Task: estimate the r2SCAN+U result for NaTiF4 (space group Pbcn).
Answer: shear modulus 24.2 GPa, Young's modulus 63.1 GPa, Poisson's ratio 0.30, density 3.08 g/cc, bulk modulus −V(∂P/∂V) 52.8 GPa and AU 1.8